Simulation summary

| compound | space group | method | remark | total spin moment per formula unit [μB] |
|---|---|---|---|---|
| Ga₃FeO₆ | No. 146 | r2SCAN+rVV10 | another spin order may be lower | 5.0 |
| Th₇P₈ | No. 225 | r²SCAN | - | 0.00 |
| Te2I | P21/m | r2SCAN+rVV10 | - | 0.00 |
| Ca₂VO₄ | No. 227 | HSE06 | other calculations of this phase find no net moment | 1.00 |
| Pt2NiAgCo8 | P2/m | HSE06 | another spin order may be lower | 18.14 |
| Hg2ZnSe2S | Cmc21 | r2SCAN+rVV10 | - | 0.00 |
| ZnNi3Fe2O8 | Cm | r²SCAN | - | 4.00 |
| Cu₂BeGeSe₄ | No. 82 | r2SCAN+rVV10 | - | 0.00 |
| LaBiFe2O6 | R32 | AM05+U | another spin order may be lower | 10.0 |
| K2PdSeS | C2/m | r2SCAN+rVV10 | - | 0.00 |
| Y₃FeB₇ | No. 63 | PBE | - | 0.01 |
| FePd₆Zn₅ | No. 12 | PBEsol+SOC | other calculations of this phase find no net moment | 3.46 |